When trigonal PdPtAl3 (space group P3m1, No. 156) is calculated with r2SCAN meta-GGA, the imaginary part of the dielectric constant due to interband transitions at 3 eV is 9.9 and the imaginary part of the dielectric constant due to interband transitions at 5 eV is 8.3.
When orthorhombic Nb5Co (space group Cmmm, No. 65) is calculated with r2SCAN meta-GGA, the ΔH_f is 0.00 eV atom⁻¹.
We ran r²SCAN+rVV10 on Rb2Mg3GeP4 (space group C222) and found that its ΔH_f is -0.65 eV atom⁻¹.
We ran r2SCAN meta-GGA on Y2SnS (space group R-3m) and found that its elastic constant C11 is 81.8 GPa, its elastic constant C12 is 53.7 GPa, its elastic constant C13 is 55.1 GPa, its elastic constant C33 is 112 GPa, its elastic constant C44 is 61.8 GPa and its elastic constant C14 is 15.9 GPa.
When wolframite-type MgMoO4 (space group P2/c) is calculated with r2SCAN meta-GGA (remark: doubtful), the hole effective mass m_h* harmonically averaged over directions is 2.947 m0.
When tetragonal cobalt distannide (CoSn2) (space group I4/mcm, No. 140) (uniaxial [100] strain of +3%) is calculated with SCAN+rVV10, the average DOS within approximately ±0.2 eV of the Fermi level is 0.443 states/eV per atom.
When TiCu4 (space group I4/m) is calculated with EAM (force field) (remark: without LO-TO splitting), the highest-frequency Γ mode without LO–TO splitting is 282 cm-1.
We ran r2SCAN meta-GGA on Gd2Ru2O7 (space group Fd-3m) and found that its magnitude of e²qQ/h at the Ru site is 182 MHz and its Ru NQR frequency ν_NQR (highest line) is 54.7 MHz.
We ran r²SCAN+rVV10 on non-crystalline bismuth tantalum tellurium oxide (Bi/(Bi+Ta+Te) = 0.4, Ta/(Bi+Ta+Te) = 0.12) (remark: a learned potential made the glass; this method failed its lab check; its conductivities tend to be low) and found that its Allen-Feldman thermal conductivity at 100 K is 0.287 W m⁻¹ K⁻¹, its Allen-Feldman thermal conductivity at 150 K is 0.370 W m⁻¹ K⁻¹, its Allen-Feldman thermal conductivity at 200 K is 0.430 W m⁻¹ K⁻¹, its Allen-Feldman thermal conductivity at 250 K is 0.472 W m⁻¹ K⁻¹, its Allen-Feldman thermal conductivity at 400 K is 0.541 W m⁻¹ K⁻¹ and its Allen-Feldman thermal conductivity at 500 K is 0.563 W m⁻¹ K⁻¹.
When tetragonal Zr2Ni2GaSb (space group I-42d, No. 122) is calculated with r2SCAN meta-GGA, the highest electromechanical coupling k² in the thickness-shear mode is 0.3 %, the max. e31,f (clamped film) is 0.26 C/m2 and the energy harvesting figure of merit in the optimum orientation is 0.3 GPa.
When monoclinic KCrHfS4 (space group P2/m, No. 10) is calculated with r2SCAN meta-GGA, the E_hull is 0.0 meV per atom, the energy of cohesion is 4.77 eV atom⁻¹, the crystallographic density D_x is 3.87 g cm⁻³ and the ΔH_f (incl. SOC) is -1.552 eV atom⁻¹.
We ran r2SCAN meta-GGA on tetragonal ordered Ta1.5Nb0.5Mo (space group P4/mmm, No. 123) and found that its elastic constant C11 is 334 GPa, its elastic constant C12 is 166 GPa, its elastic constant C13 is 162 GPa, its elastic constant C33 is 308 GPa, its elastic constant C44 is 45.9 GPa and its elastic constant C66 is 42.5 GPa.
We ran HSE06 hybrid DFT on hexagonal Ni3In2Ge (space group P6/mmm, No. 191) (constrained to the Ni3In2Sn lattice) and found that its min. optical phonon freq. at Γ (imag. as negative) is 12.55 cm-1.
We ran r2SCAN meta-GGA on hexagonal YRh3Ge2 (space group P6/mmm, No. 191) and found that its DOS at the Fermi level is 0.25 per eV per atom.
We ran r²SCAN+U on monoclinic Y2ZnMnO6 (space group P21/c, No. 14) and found that its volume is 11.0 Å^3/atom.
When trigonal CsRbTcF6 (space group P-31c, No. 163) is calculated with r2SCAN meta-GGA, the magnetic moment at the Tc site is 1.74 μB and the magnetic moment at the F site is 0.07 μB.